DFT results

Within PBE, C2Sn (P-3m1, No. 164) is found to have a cell volume (Z = 2) of 80.34 Å³. Nb2O5 (niobium(V) oxide) (Pmmn, No. 59) was studied in PBE+D3(BJ), where its cell volume equals 197.2 Å³ and its number of formula units Z equals 2. Within r2SCAN, Al2BiTe4 (P4/nnc, No. 126) is found to have a cell volume of 973.0 Å³, a number of atoms in the cell of 28 and a volume per atom of 34.75 Å³. Sr3VO6 (Cmc21) was studied in r2SCAN, where its cell volume equals 666.8 Å³ and its number of formula units Z equals 4.